DFT results

With r2SCAN+rVV10, we obtain for a-Si–K–Na–O (23.7 at.% Si, 12.9 at.% K, 6.5 at.% Na and 57 at.% O) (remark: a learned potential made the glass; this method failed its lab check; its conductivities tend to be low) a vibrational thermal conductivity at 600 K in the Allen–Feldman model of 0.695 W m⁻¹ K⁻¹.
With r2SCAN, we obtain for CuZnIn2 (space group Amm2) a ratio of absorption cross-section to particle volume for a small sphere suspended in water at wavelengths of 400 to 700 nm of 6.5 μm²/μm³ and a ratio of absorption cross-section to particle volume for a small sphere suspended in water at wavelengths of 700 to 1350 nm of 2.0 μm²/μm³.
With r2SCAN with HSE06 band edges, we obtain for the hydrogen interstitial (H(i)) in Ba2LaBiO6 (space group C2/m) (remark: further charges may be stable) an ε(-1/+1) − Ev of 2.85 eV and an Ec − ε(-1/+1) of 0.65 eV.
With r2SCAN+rVV10, we obtain for Cs2RbAlCl6 (space group Fm-3m) a highest NQR transition frequency for Cl of 9.48 MHz.
With r2SCAN, we obtain for Os-189 Moessbauer spectrometry of Cs3Rb2OsO6 (space group C2/m) an Os IS (vs. 189Ir source) of -1.64 mm/s.
With r2SCAN, we obtain for SrPt2P (space group P6222) a shortest Pt–P distance of 2.31 Å and a shortest Sr–Pt distance of 3.16 Å.
With r2SCAN+U+rVV10, we obtain for FeWCl5 (space group C2/c) an energy above the convex hull of 13 meV per atom and a density ρ of 4.25 g/cm3.
Calculations on BaZnCoF6 (space group C2/c) with r2SCAN+U yield a shortest Zn–F distance of 2.03 Å, a shortest Co–F distance of 2.04 Å and a shortest Ba–F distance of 2.61 Å.
With r2SCAN, we obtain for Y8Pt (space group P-62m) a normalized volume derivative of the magnetic moment, (V/M)(dM/dV) of 2.92 and a bulk modulus −V(∂P/∂V) of 46.1 GPa.
With r2SCAN, we obtain for Ga3Al2 (space group P-1) a worst-axis resistivity scaling figure of merit ρ0 × λ of 7.96 ×10⁻¹⁶ Ω m².
With r2SCAN+rVV10, we obtain for YI2 (space group R3m) a formation energy per atom of -1.49 eV per atom.
Calculations on Hf5Sn3 (space group P63/mcm) with r2SCAN+rVV10 yield a bulk modulus B of 125 GPa.